First-principles data

## C16H48Si8 [P-1]
r²SCAN+rVV10 results
E(VB) − E(VB−1): 0.44 eV

## orthorhombic Ti₄Mo₃Ga [Pmmm]
DFT-r2SCAN results
enthalpy of formation: -0.21 eV/atom

## Ca2ScRh5B2 [P4/mbm]
DFT-r2SCAN results
average Bader volume per Ca atom: 11.5 Å3
average Bader volume per Sc atom: 10.4 Å3
average Bader volume per Rh atom: 19.4 Å3
average Bader volume per B atom: 7.8 Å3

## monoclinic Rb₃AsBr₆ [P2₁/c]
r²SCAN+rVV10 results
rubidium 4p occupation number per atom: 6.0
DOS-weighted average of E − E_VBM over occupied Rb 4p states: -9.41 eV
arsenic 4s occupation number per atom: 2.0
DOS-weighted average of E − E_VBM over occupied As 4s states: -9.17 eV
arsenic 4p occupation number per atom: 2.3
bromine 4p occupation number per atom: 5.5

## L12 Ni₃Fe, under biaxial strain of +4.5% in the (111) plane
DFT (LDA) results
density of states within about 0.2 eV of the Fermi energy: 0.798 states/eV per atom
spin polarisation near the Fermi level: -60.72 %
largest atomic spin magnetic moment: 2.825 Bohr magnetons
lab value: unstrained Ni3Fe (Pm-3m): ordered moment 3 μB (for Fe, ordered alloy, approximate value, neutron scattering)

## orthorhombic La₅Ir₂Ag₂ [Cmce]
DFT-r2SCAN results
(ρλ)_max (worst transport axis): 30.2 ×10⁻¹⁶ Ω m²

## tetragonal Ti₂MoRh₉ [P4/mmm]
DFT-r2SCAN results
(ρλ)_max (worst transport axis): 12.7 ×10⁻¹⁶ Ω m²

## orthorhombic ZrGe₂Si₃N₈ [Imm2], neutral zirconium-on-germanium antisite defect, relative to the pure elements, supercell of 28 atoms
DFT-PBEsol results
energy of formation: -2.06 eV

## Sc4Ru5In [P4/mmm]
DFT-r2SCAN results
spectral reflectance R(λ) at 450 nm: 42 %
spectral reflectance R(λ) at 550 nm: 38 %
spectral reflectance R(λ) at 633 nm: 36 %
spectral reflectance R(λ) at 650 nm: 40 %

## orthorhombic Fe₃OF₅ [Pmn2₁]
r²SCAN+U results
first-neighbor distance r(Fe–O): 1.90 Å
first-neighbor distance r(Fe–F): 1.97 Å

## hexagonal Y₃MnAl₃Si₂ [P6̄2m]
PBEsol+SOC results
net magnetization: 0.22 Bohr magnetons per atom

## orthorhombic Mn₃AlB₄ [Pmmm]
DFT-PBEsol results
net magnetization: 0.26 Bohr magnetons per atom

## a-Ge₄₉Te₅₁
r²SCAN+rVV10 results
remark: a learned potential made the glass; this method failed its lab check; its conductivities tend to be low
kAF (T = 100 K): 0.164 W/m·K
kAF (T = 150 K): 0.172 W/m·K
kAF (T = 200 K): 0.175 W/m·K
kAF (T = 250 K): 0.176 W/m·K
kAF (T = 400 K): 0.178 W/m·K
kAF (T = 500 K): 0.178 W/m·K

## monoclinic CaSn₃S₄ [Pm]
r²SCAN+rVV10 results
Bader partial charge averaged over Ca sites: 1.54 e
Bader partial charge averaged over Sn sites: 1.02 e
Bader partial charge averaged over S sites: -1.15 e

## scheelite-type lutetium vanadate [I4₁/a], [100], [001] shear strain component = +3%
DFT-r2SCAN results
lowest q = 0 optical phonon frequency ν_opt (minus sign if imaginary): 111.7 cm^-1
average high-frequency dielectric constant: 4.847
directionally averaged long-wavelength refractive index: 2.202

## γ''-NbNi₃ [I4/mmm]
DFT-r2SCAN results
remark: without LO-TO splitting
maximum zone-center phonon frequency (no LO-TO splitting): 243 cm^-1